1. RuCuGe2 (ruthenium copper germanide) (Pmn21, No. 31): DFT-r2SCAN bulk modulus 148 GPa
2. MgNi2Al intermetallic (P4/mmm, No. 123), uniaxial strain ε = +2.25% along [110]: DFT-r2SCAN lowest optical phonon at the zone centre (negative if imaginary) 168.3 cm⁻¹
3. Ag2HfP2 (silver hafnium phosphide) (P-3m1, No. 164): DFT (LDA) volume 17.2 Å³ per atom
4. Y3ZnIn2 intermetallic (P4/mmm, No. 123): DFT-PBEsol volume 24.2 Å³ per atom
5. ZnO(10−10) with a Pt(001) overlayer: r2SCAN+rVV10 with HSE06 band edges electron barrier 0.70 eV [experimental value: Pt on ZnO: Schottky barrier for electrons = 0.75 eV (300 K, n-type)]
6. YZn3N3 (yttrium zinc nitride) (P63/mmc, No. 194): DFT-r2SCAN electron Frohlich coupling 0.515, electron polaron binding 34 meV, electron polaron mass 0.18 m_e, mean longitudinal polar phonon 66 meV
7. Ba2SrB2O6 (R-3m, No. 166): DFT-r2SCAN quadrupole coupling size (Sr) 65.2 MHz, highest NQR line (Sr) 10.9 MHz, field gradient Vzz (B) 2.71 ×10²¹ V/m², field gradient's asymmetry (B) 0.00, quadrupole coupling size (B) 2.66 MHz, highest NQR line (B) 1.33 MHz
8. Hf2CdC (hafnium cadmium carbide) (Cmcm, No. 63): PET-OMat-S (machine-learned potential) energy of formation -0.60 eV per atom
9. AgAu4Zn10 intermetallic (R-3m, No. 166): DFT-r2SCAN colour CIELAB (L*) 90, colour CIELAB (a*) -4, colour CIELAB (b*) 9, colour CIELAB (C*) 10
10. Ni9GaAs2 (P4/mmm): DFT-r2SCAN interband ε2 (0.5 eV) 39, interband ε2 (0.75 eV) 34, interband ε2 (1 eV) 50, interband ε2 (1.25 eV) 72, interband ε2 (1.5 eV) 60, interband ε2 (2 eV) 25
11. LiGe2N3 (Cmc21, No. 36), p-type conduction: r2SCAN+SOC Seebeck coefficient at 300 K (doping 1e+18 per cm³) 724 μV/K, Seebeck coefficient at 300 K (doping 1e+19 per cm³) 527 μV/K, Seebeck coefficient at 300 K (doping 1e+20 per cm³) 340 μV/K, Seebeck coefficient at 300 K (doping 1e+21 per cm³) 188 μV/K
12. ZnScInTe3 (zinc scandium indium telluride) (Pnma, No. 62): r2SCAN+rVV10 volume 29.6 Å³ per atom